Calculated properties

1. alpha-Bi2O5Se (space group Aem2): r2SCAN+rVV10 calculated direct gap Eg^dir 3.32 eV
2. Cs5AsP4S12 (space group P4_2/m): DFT-HSE06 calculated direct gap Eg^dir 3.14 eV, calculated band gap with SOC 3.05 eV
3. pyroxene MnCaGe2O6, at 600 K: r2SCAN+U frequency below which phonons contribute 50% of κL in 100 nm grains 80 cm⁻¹, frequency below which phonons contribute 90% of κL in 100 nm grains 269 cm⁻¹
4. Sn4TaTi (space group I4/mcm): DFT-r2SCAN minimum Ti–Ta interatomic distance 2.83 Å, minimum Ta–Sn interatomic distance 2.93 Å
5. Ti3Zn (space group Pm-3m): DFT-r2SCAN modulus of rigidity 55 GPa, Young modulus 142 GPa
6. FeRuTiGe (space group F-43m): r2SCAN+rVV10 V/N 12.8 Å³/atom
7. La10MgGa9O30 (space group P-1): DFT-r2SCAN minimum Ga–O interatomic distance 1.92 Å, minimum Mg–O interatomic distance 2.03 Å, minimum La–O interatomic distance 2.41 Å
8. UYK2Te4 (space group P2/m): r2SCAN+rVV10 tellurium 5s occupation number per atom 1.7, DOS-weighted average of E − E_VBM over occupied Te 5s states -11.27 eV, tellurium 5p occupation number per atom 4.8, DOS-weighted average of E − E_VBM over occupied Te 5p states -2.86 eV